Computed values

| crystal | symmetry | functional | permittivity at 633 nm (ε1) | permittivity at 633 nm (ε2) |
|---|---|---|---|---|
| tetragonal Y₂RhSi₂ | P4/mbm | r²SCAN | 9.5 | 15 |